Calculations on monoclinic As$_2$SeS$_2$ (P2$_1$/c, no. 14) (T = 300 K) with r2SCAN+rVV10 yield a lattice thermal conductivity (a) of 0.84 W/(m K), a lattice thermal conductivity (b) of 1.3 W/(m K) and a lattice thermal conductivity (c) of 2.3 W/(m K).

Calculations on hexagonal cesium vanadium trichloride (CsVCl$_3$) (P6$_3$/mmc, no. 194) (T = 300 K) with r2SCAN+U+rVV10 yield a lattice thermal conductivity of 1.9 W/(m K), an isotopically pure lattice thermal conductivity of 1.9 W/(m K), a lattice thermal conductivity in 100 nm grains of 1.7 W/(m K), a lattice thermal diffusivity of 1.3 mm²/s, an isochoric heat capacity of 1.46 MJ/(m³ K) and a heat capacity weighted anharmonic linewidth percent of frequency of 2.7.

With r2SCAN+rVV10, we obtain for tetragonal ordered HgSn$_{0.5}$Si$_{0.5}$As$_2$ (I$\bar{4}$, no. 82) (T = 600 K) a lattice thermal conductivity of 0.42 W/(m K), an isotopically pure lattice thermal conductivity of 0.42 W/(m K), a lattice thermal conductivity in 100 nm grains of 0.38 W/(m K), a lattice thermal diffusivity of 0.27 mm²/s, an isochoric heat capacity of 1.57 MJ/(m³ K) and a heat capacity weighted anharmonic linewidth percent of frequency of 7.5.

With r2SCAN+rVV10, we obtain for AlSe (P63/mmc) (at 600 K) a lattice thermal conductivity (a) of 16 W/(m K), a lattice thermal conductivity (b) of 16 W/(m K) and a lattice thermal conductivity (c) of 0.97 W/(m K).

Calculations on tetragonal CuIn$_3$P$_2$Te$_2$ (P$\bar{4}$m2, no. 115) (T = 600 K) with r2SCAN+rVV10 yield a lattice thermal conductivity of 4.6 W/(m K), an isotopically pure lattice thermal conductivity of 4.6 W/(m K), a lattice thermal conductivity in 100 nm grains of 2.6 W/(m K), a lattice thermal diffusivity of 3.1 mm²/s, an isochoric heat capacity of 1.48 MJ/(m³ K) and a heat capacity weighted anharmonic linewidth percent of frequency of 2.3.

Calculations on orthorhombic SrCaZnSbAs (Cmc2$_1$, no. 36) (T = 600 K) with r2SCAN+rVV10 yield a lattice thermal conductivity (a) of 1.2 W/(m K), a lattice thermal conductivity (b) of 0.77 W/(m K) and a lattice thermal conductivity (c) of 0.99 W/(m K).

With DFT-r2SCAN, we obtain for rhombohedral RbEuO$_2$ (R$\bar{3}$m, no. 166) (T = 600 K) a lattice thermal conductivity (a) of 3.7 W/(m K), a lattice thermal conductivity (b) of 3.7 W/(m K) and a lattice thermal conductivity (c) of 1.8 W/(m K).

With DFT-r2SCAN, we obtain for NaLuSiO4 (Pnma) (at 600 K) a lattice thermal conductivity (a) of 2.6 W/(m K), a lattice thermal conductivity (b) of 3.7 W/(m K) and a lattice thermal conductivity (c) of 2.9 W/(m K).

With r2SCAN+rVV10, we obtain for Sr5P4 (Cmce) (at 600 K) a lattice thermal conductivity of 1.2 W/(m K), an isotopically pure lattice thermal conductivity of 1.2 W/(m K), a lattice thermal conductivity in 100 nm grains of 0.95 W/(m K), a lattice thermal diffusivity of 0.79 mm²/s, an isochoric heat capacity of 1.48 MJ/(m³ K) and a heat capacity weighted anharmonic linewidth percent of frequency of 5.3.

Calculations on RbGdTe4 (P4/nbm) (at 300 K) with r2SCAN+rVV10 yield a lattice thermal conductivity of 1.4 W/(m K), an isotopically pure lattice thermal conductivity of 1.4 W/(m K), a lattice thermal conductivity in 100 nm grains of 1.1 W/(m K), a lattice thermal diffusivity of 1.2 mm²/s, an isochoric heat capacity of 1.15 MJ/(m³ K) and a heat capacity weighted anharmonic linewidth percent of frequency of 2.0.

Calculations on BiAlCrO6 (P42nm) (at 300 K) with DFT-r2SCAN yield a lattice thermal conductivity (a) of 9.3 W/(m K), a lattice thermal conductivity (b) of 9.3 W/(m K) and a lattice thermal conductivity (c) of 9.5 W/(m K).

With r2SCAN+U, we obtain for monoclinic ZnCoSi$_2$O$_6$ (C2/c, no. 15) (T = 600 K) a lattice thermal conductivity (a) of 2.5 W/(m K), a lattice thermal conductivity (b) of 2.5 W/(m K) and a lattice thermal conductivity (c) of 4.6 W/(m K).

Calculations on double perovskite Sr$_2$InTaO$_6$ (T = 300 K) with DFT-r2SCAN yield a lattice thermal conductivity of 4.1 W/(m K), an isotopically pure lattice thermal conductivity of 4.1 W/(m K), a lattice thermal conductivity in 100 nm grains of 3.0 W/(m K), a lattice thermal diffusivity of 1.6 mm²/s, an isochoric heat capacity of 2.51 MJ/(m³ K) and a heat capacity weighted anharmonic linewidth percent of frequency of 2.8.

Calculations on rhombohedral LaZnAsSe (R$\bar{3}$m, no. 166) (T = 300 K) with r2SCAN+rVV10 yield a lattice thermal conductivity of 2.5 W/(m K), an isotopically pure lattice thermal conductivity of 2.5 W/(m K), a lattice thermal conductivity in 100 nm grains of 1.7 W/(m K), a lattice thermal diffusivity of 1.7 mm²/s, an isochoric heat capacity of 1.51 MJ/(m³ K) and a heat capacity weighted anharmonic linewidth percent of frequency of 2.3.

With DFT-r2SCAN, we obtain for monoclinic OsSbTe (P2$_1$/c, no. 14) (T = 600 K) a lattice thermal conductivity (a) of 10 W/(m K), a lattice thermal conductivity (b) of 9.9 W/(m K) and a lattice thermal conductivity (c) of 10 W/(m K).

With DFT-r2SCAN, we obtain for orthorhombic BaTe$_2$O$_6$ (Cmcm, no. 63) (T = 600 K) a lattice thermal conductivity (a) of 1.6 W/(m K), a lattice thermal conductivity (b) of 0.49 W/(m K) and a lattice thermal conductivity (c) of 1.5 W/(m K).

Calculations on orthorhombic BaZnGeSe$_4$ (Ama2, no. 40) (T = 300 K) with r2SCAN+rVV10 yield a lattice thermal conductivity (a) of 1.4 W/(m K), a lattice thermal conductivity (b) of 1.7 W/(m K) and a lattice thermal conductivity (c) of 2.8 W/(m K).

Calculations on PbMn2SnO8 (Cmmm) (at 300 K) with r2SCAN+U yield a lattice thermal conductivity of 19 W/(m K), an isotopically pure lattice thermal conductivity of 20 W/(m K), a lattice thermal conductivity in 100 nm grains of 12 W/(m K), a lattice thermal diffusivity of 7.0 mm²/s, an isochoric heat capacity of 2.77 MJ/(m³ K) and a heat capacity weighted anharmonic linewidth percent of frequency of 1.2.

Calculations on monoclinic ordered ZnTe$_{0.5}$Se$_{0.5}$ (Cm, no. 8) (T = 300 K) with r2SCAN+rVV10 yield a lattice thermal conductivity (a) of 10 W/(m K), a lattice thermal conductivity (b) of 11 W/(m K) and a lattice thermal conductivity (c) of 11 W/(m K).

With DFT-r2SCAN, we obtain for eta2-CuAl (C2/m) (at 600 K) (remark: metallic, and in good metals electrons carry most of the heat; by r2SCAN, their part is 150 W/(m K) at 300 K; the lattice part leaves out scattering by electrons, so may be too high) a lattice thermal conductivity (a) of 2.2 W/(m K), a lattice thermal conductivity (b) of 2.8 W/(m K) and a lattice thermal conductivity (c) of 2.2 W/(m K).

Calculations on trigonal magnesium tantalate (MgTa$_2$O$_6$) (P321, no. 150) (T = 600 K) with DFT-r2SCAN yield a lattice thermal conductivity of 3.7 W/(m K), an isotopically pure lattice thermal conductivity of 3.7 W/(m K), a lattice thermal conductivity in 100 nm grains of 2.8 W/(m K), a lattice thermal diffusivity of 1.1 mm²/s, an isochoric heat capacity of 3.45 MJ/(m³ K) and a heat capacity weighted anharmonic linewidth percent of frequency of 3.7.

With DFT-r2SCAN, we obtain for orthorhombic SrNiC$_2$ (Amm2, no. 38) (T = 300 K) a lattice thermal conductivity of 16 W/(m K), an isotopically pure lattice thermal conductivity of 16 W/(m K), a lattice thermal conductivity in 100 nm grains of 9.6 W/(m K), a lattice thermal diffusivity of 6.9 mm²/s, an isochoric heat capacity of 2.26 MJ/(m³ K) and a heat capacity weighted anharmonic linewidth percent of frequency of 1.1.

With DFT-r2SCAN, we obtain for orthorhombic CaYRh$_2$Zn (Imm2, no. 44) (T = 300 K) (remark: metallic, and in good metals electrons carry most of the heat; the lattice part leaves out scattering by electrons, so may be too high) a lattice thermal conductivity (a) of 3.9 W/(m K), a lattice thermal conductivity (b) of 3.1 W/(m K) and a lattice thermal conductivity (c) of 3.0 W/(m K).

With r2SCAN+rVV10, we obtain for Ba3Mg2Cu2Sb4 (P-3m1) (at 300 K) a lattice thermal conductivity (a) of 3.5 W/(m K), a lattice thermal conductivity (b) of 3.5 W/(m K) and a lattice thermal conductivity (c) of 2.9 W/(m K).

With DFT-r2SCAN, we obtain for monoclinic Bi$_2$IrO$_6$ (Pc, no. 7) (T = 300 K) a lattice thermal conductivity of 2.0 W/(m K), an isotopically pure lattice thermal conductivity of 2.0 W/(m K), a lattice thermal conductivity in 100 nm grains of 1.8 W/(m K), a lattice thermal diffusivity of 0.76 mm²/s, an isochoric heat capacity of 2.60 MJ/(m³ K) and a heat capacity weighted anharmonic linewidth percent of frequency of 4.4.

Calculations on monoclinic La$_2$HfO$_5$ (C2/c, no. 15) (T = 300 K) with DFT-r2SCAN yield a lattice thermal conductivity (a) of 2.6 W/(m K), a lattice thermal conductivity (b) of 2.9 W/(m K) and a lattice thermal conductivity (c) of 2.9 W/(m K).

Calculations on triclinic MnP$_2$O$_7$ (P$\bar{1}$, no. 2) (T = 300 K) with r2SCAN+U yield a lattice thermal conductivity of 8.0 W/(m K), an isotopically pure lattice thermal conductivity of 8.0 W/(m K), a lattice thermal conductivity in 100 nm grains of 5.7 W/(m K), a lattice thermal diffusivity of 3.7 mm²/s, an isochoric heat capacity of 2.15 MJ/(m³ K) and a heat capacity weighted anharmonic linewidth percent of frequency of 1.1.

Calculations on monoclinic Ca$_5$VO$_6$ (C2/m, no. 12) (T = 300 K) with r2SCAN+U yield a lattice thermal conductivity of 18 W/(m K), an isotopically pure lattice thermal conductivity of 18 W/(m K), a lattice thermal conductivity in 100 nm grains of 9.7 W/(m K), a lattice thermal diffusivity of 6.8 mm²/s, an isochoric heat capacity of 2.64 MJ/(m³ K) and a heat capacity weighted anharmonic linewidth percent of frequency of 1.3.

With DFT-r2SCAN, we obtain for monoclinic dibarium trisilicate (Ba$_2$Si$_3$O$_8$) (P2$_1$/c, no. 14) (T = 600 K) a lattice thermal conductivity (a) of 1.0 W/(m K), a lattice thermal conductivity (b) of 1.6 W/(m K) and a lattice thermal conductivity (c) of 0.90 W/(m K).

Calculations on tetragonal Ba$_2$SeF$_2$ (I4/mmm, no. 139) (T = 300 K) with r2SCAN+rVV10 yield a lattice thermal conductivity (a) of 4.9 W/(m K), a lattice thermal conductivity (b) of 4.9 W/(m K) and a lattice thermal conductivity (c) of 2.6 W/(m K).

Calculations on hexagonal ditungsten nitride (W$_2$N) (P6$_3$/mmc, no. 194) (T = 600 K) with DFT-r2SCAN (remark: metallic, and in good metals electrons carry most of the heat; by r2SCAN, their part is 33 W/(m K) at 300 K; the lattice part leaves out scattering by electrons, so may be too high) yield a lattice thermal conductivity of 57 W/(m K), an isotopically pure lattice thermal conductivity of 64 W/(m K), a lattice thermal conductivity in 100 nm grains of 33 W/(m K), a lattice thermal diffusivity of 17 mm²/s, an isochoric heat capacity of 3.25 MJ/(m³ K) and a heat capacity weighted anharmonic linewidth percent of frequency of 0.43.

With r2SCAN+rVV10, we obtain for monoclinic Ba$_2$SrAl$_2$As$_4$ (C2/m, no. 12) (T = 600 K) a lattice thermal conductivity of 1.3 W/(m K), an isotopically pure lattice thermal conductivity of 1.3 W/(m K), a lattice thermal conductivity in 100 nm grains of 1.1 W/(m K), a lattice thermal diffusivity of 0.89 mm²/s, an isochoric heat capacity of 1.46 MJ/(m³ K) and a heat capacity weighted anharmonic linewidth percent of frequency of 3.3.